According to DFT (r2SCAN), ZnGeSiO5 (space group Pnnm) has a total magnetization per formula unit of 0.00 Bohr magnetons. According to r²SCAN+rVV10, Rb2Ac2Bi2O (space group I4/mmm) has a total magnetization per formula unit of 0.00 Bohr magnetons. At the DFT-PBE level, AgCa₅Li₂ (space group I4/mcm) shows a total magnetization per formula unit of 0.00 Bohr magnetons. According to DFT (r2SCAN), AgPd2SnSe4 (space group P-3m1) has a total magnetization per formula unit of 0.00 Bohr magnetons. At the revTPSS level, IrGe (space group Pnma) shows a total magnetization per formula unit of 0.00 Bohr magnetons. At the DFT-PBEsol level, AlBiTiScO₆ (space group R3) (remark: another spin order may be lower) shows a total magnetization per formula unit of 0.65 Bohr magnetons. According to r²SCAN+rVV10, LiK₂P (space group P6₃/mmc) has a total magnetization per formula unit of 0.00 Bohr magnetons. According to DFT (r2SCAN), La₃SrGeSe₃ (space group Pm3̄m) has a total magnetization per formula unit of 0.00 Bohr magnetons. According to DFT (r2SCAN), NiAs-type chromium monotelluride has a total magnetization per formula unit of 4.0 Bohr magnetons. At the DFT (r2SCAN) level, RuMg₃Y₄ (space group P4/mmm) shows a total magnetization per formula unit of 0.30 Bohr magnetons. According to DFT (r2SCAN), BeSiO₃ (space group R3̄) has a total magnetization per formula unit of 0.00 Bohr magnetons. At the DFT-PBE level, half-Heusler SnPtMn (space group F4̄3m) shows a total magnetization per formula unit of 3.76 Bohr magnetons. At the r²SCAN+rVV10 level, GaInSe₂ (space group R3m) shows a total magnetization per formula unit of 0.00 Bohr magnetons. According to DFT (r2SCAN), Zr₃Sc₇K₃S₁₅ (space group Cm) has a total magnetization per formula unit of 0.00 Bohr magnetons. According to DFT (r2SCAN), Ca₂PF (space group Pmmn) has a total magnetization per formula unit of 0.00 Bohr magnetons. At the PW91 level, Ni₃Pd₃FeV (space group P4̄m2) (remark: another spin order may be lower) shows a total magnetization per formula unit of 5.16 Bohr magnetons. According to rev-vdW-DF2, α-titanium trichloride has a total magnetization per formula unit of 1.0 Bohr magnetons. According to r²SCAN+rVV10, CrMnNaO₄ (space group P2₁/m) has a total magnetization per formula unit of 0.00 Bohr magnetons. At the DFT-PBE level, Sn₅Sr₃ (space group Cmcm) shows a total magnetization per formula unit of 0.00 Bohr magnetons. At the r²SCAN+U level, MoLi₇O₆ (space group P1) shows a total magnetization per formula unit of 1.00 Bohr magnetons. At the DFT (r2SCAN) level, Zr6FeZn5 (space group Immm) shows a total magnetization per formula unit of 0.25 Bohr magnetons. According to DFT (r2SCAN), Zr₅ScLiS₈ (space group P3₁) has a total magnetization per formula unit of 0.00 Bohr magnetons. At the DFT (r2SCAN) level, YAg₃C₆N₆ (space group R3̄m) shows a total magnetization per formula unit of 0.00 Bohr magnetons. According to DFT (r2SCAN), TaLi₂SbO₆ (space group R3) has a total magnetization per formula unit of 0.00 Bohr magnetons. At the DFT (r2SCAN) level, Al₅Cu₂Co₂Ru (space group Amm2) (remark: another spin order may be lower) shows a total magnetization per formula unit of 2.02 Bohr magnetons. At the DFT (r2SCAN) level, Ba2Mg(BO3)2 (space group R-3m) shows a total magnetization per formula unit of 0.00 Bohr magnetons. At the r²SCANh level, BiLaSr₂₃Te₇O₄₈ (space group P1̄) shows a total magnetization per formula unit of 0.00 Bohr magnetons. At the DFT (r2SCAN) level, Au₂Pd₆V (space group C2/m) (remark: another spin order may be lower) shows a total magnetization per formula unit of 1.75 Bohr magnetons. According to PBE+U, CsCoTiF7 (space group Cmcm) (remark: another spin order may be lower) has a total magnetization per formula unit of 3.0 Bohr magnetons. According to DFT (r2SCAN), GaLa₂Si (space group P2₁/m) (remark: the magnetic order is undecided) has a total magnetization per formula unit of 0.00 Bohr magnetons. According to r²SCAN+rVV10, BiKSe₂ (space group R3̄m) has a total magnetization per formula unit of 0.00 Bohr magnetons. At the DFT (r2SCAN) level, Ag2Ta4O11 (space group Cm) shows a total magnetization per formula unit of 0.00 Bohr magnetons.